First-principles data

formula	space group	method	result
orthorhombic tridymite (silica)	C2221, no. 20	WC	volume of the unit cell (24 atoms) 336.3 Å³
Mg14FeVO16	P4/mmm, no. 123	r²SCAN+U	volume of the unit cell 301.4 Å³; number of formula units Z 1
Sr3PtAlIn2Sn2	Amm2, no. 38	PBEsol	volume of the unit cell 465.3 Å³; number of atoms in the cell 18
Ca4TiO5	C2/m	r²SCAN	volume of the unit cell 1110 Å³; number of atoms in the cell 80; volume per atom 13.88 Å³
K4BaBi2	R-3m, no. 166	r²SCAN	volume of the unit cell (hexagonal axes, 21 atoms) 904.3 Å³; volume per atom 43.06 Å³
ZnGeCl	P-3m1, no. 164	r²SCAN+rVV10	volume of the unit cell 138.4 Å³; number of atoms in the cell 6
Na6LiSc14As7S14	P-3, no. 147	r²SCAN+rVV10	volume of the unit cell (Z = 1) 836.2 Å³
CdSnSiO5	C2/c, no. 15	PBEsol	volume of the unit cell (32 atoms) 391.6 Å³; volume per atom 12.24 Å³
Hf4SnPN2	P-6m2, no. 187	AM05	volume of the unit cell 121.7 Å³; number of formula units Z 1
Sn4Si3C	P3m1, no. 156	SevenNet-l3i5 (machine-learned potential)	volume of the unit cell (Z = 1) 200.4 Å³
diaspore (AlO(OH))	Pnma	vdW-DF-cx	volume of the unit cell 118.4 Å³; number of atoms in the cell 16
Mg4GeSnO8	P2/m	PBEsol	volume of the unit cell 146.3 Å³; number of atoms in the cell 14; volume per atom 10.45 Å³
Y2Ni2Pt5Al	P4/mbm, no. 127	r²SCAN	volume of the unit cell 325.6 Å³; number of atoms in the cell 20; volume per atom 16.28 Å³
MoPt3	Pmmm	r²SCAN	volume of the unit cell 60.72 Å³; number of formula units Z 1
SrNiCu2	R3m, no. 160	PET-OMat-S (machine-learned potential)	volume of the unit cell (hexagonal axes, 12 atoms) 233.4 Å³; volume per atom 19.45 Å³
Ca4Ti3O10	I4/mmm, no. 139	r²SCAN	volume of the unit cell (34 atoms) 404.2 Å³
NaMnTe2	P-3m1	r²SCAN	volume of the unit cell (Z = 1) 108.6 Å³
Pd2P2O7 (palladium pyrophosphate)	C2/c, no. 15	r²SCAN	volume of the unit cell (Z = 4) 557.5 Å³
RaAsS3	R-3m, no. 166	r²SCAN+rVV10	volume of the unit cell (hexagonal axes, Z = 6) 823.8 Å³; volume per atom 27.46 Å³
AgTaSiO5	C2/c	HSE06	volume of the unit cell (32 atoms) 407.7 Å³
CdZn2S3	I-4m2, no. 119	PET-OMAD-S (machine-learned potential)	volume of the unit cell 251.2 Å³; number of formula units Z 2; volume per atom 20.93 Å³
Ir3Te4	R-3m, no. 166	r²SCAN+rVV10	volume of the unit cell (hexagonal axes) 484.1 Å³; number of atoms in the cell 21
CaPt2GaGe	I4mm, no. 107	r²SCAN	volume of the unit cell 186.2 Å³; number of formula units Z 2
InGa2Al2N5	R3m, no. 160	PET-OMat-S (machine-learned potential)	volume of the unit cell (hexagonal axes) 363.6 Å³; number of formula units Z 3